MoRu3 in Pmmn by PET-OMAD-S (machine-learned potential) => volume of the unit cell (Z = 2) 110.1 Å³
Cs3NaPu2I9 in C2/m by r²SCAN+U => unit cell volume (Z = 2) 1474 Å³
PdAu4 in C2/m by DFT-r2SCAN => volume of the conventional unit cell 171.2 Å³, number of atoms in the cell 10
PdPtH₆ in R3̄ by DFT-HSE06 => unit cell volume (hexagonal axes, 24 atoms) 208.9 Å³, volume per atom 8.705 Å³